## HfZr5N5 (C2/m)
r2SCAN meta-GGA results
spin polarization of the current (negative for minority spin): 0.00 %
min. plasma freq. over all directions: 3.29 eV
max. eigenvalue of the ωp tensor: 4.74 eV
ρλ figure of merit: 14.9 10⁻¹⁶ Ω m²
ρ0λ along the optimal transport axis: 12.6 10⁻¹⁶ Ω m²
(ρλ)_max (worst axis): 21.5 10⁻¹⁶ Ω m²

## Cs4Pd (Im-3m)
r²SCAN+rVV10 results
spin polarization of the current (negative for minority spin): 0.00 %
rms Fermi velocity: 3.04 10⁵ m/s
min. plasma freq. over all directions: 1.17 eV
ρλ figure of merit: 111.8 10⁻¹⁶ Ω m²
ρ0λ along the optimal transport axis: 111.8 10⁻¹⁶ Ω m²
(ρλ)_max (worst axis): 111.8 10⁻¹⁶ Ω m²

## Sn2Au3Sb (P6_3/mmc)
r²SCAN+rVV10 results
spin polarization of the current (negative for minority spin): 0.00 %
rms Fermi velocity: 10.10 10⁵ m/s
min. plasma freq. over all directions: 6.60 eV
ρλ figure of merit: 10.8 10⁻¹⁶ Ω m²
ρ0λ along the optimal transport axis: 10.4 10⁻¹⁶ Ω m²
(ρλ)_max (worst axis): 11.8 10⁻¹⁶ Ω m²

## AcAl3 (P63/mmc)
r2SCAN meta-GGA results
spin polarization of the current (negative for minority spin): 0.00 %
min. plasma freq. over all directions: 2.67 eV
max. eigenvalue of the ωp tensor: 4.64 eV
ρλ figure of merit: 24.9 10⁻¹⁶ Ω m²
ρ0λ along the optimal transport axis: 14.2 10⁻¹⁶ Ω m²
(ρλ)_max (worst axis): 39.7 10⁻¹⁶ Ω m²

## Rh3ReW2 (Pmma)
r2SCAN meta-GGA results
spin polarization of the current (negative for minority spin): 0.00 %
min. plasma freq. over all directions: 5.12 eV
max. eigenvalue of the ωp tensor: 5.99 eV
ρλ figure of merit: 9.1 10⁻¹⁶ Ω m²
ρ0λ along the optimal transport axis: 7.9 10⁻¹⁶ Ω m²
(ρλ)_max (worst axis): 11.1 10⁻¹⁶ Ω m²

## Hf2MgN3 (Pnma)
r2SCAN meta-GGA results
spin polarization of the current (negative for minority spin): 0.00 %
min. plasma freq. over all directions: 4.07 eV
max. eigenvalue of the ωp tensor: 6.11 eV
ρλ figure of merit: 17.6 10⁻¹⁶ Ω m²
ρ0λ along the optimal transport axis: 12.0 10⁻¹⁶ Ω m²
(ρλ)_max (worst axis): 23.9 10⁻¹⁶ Ω m²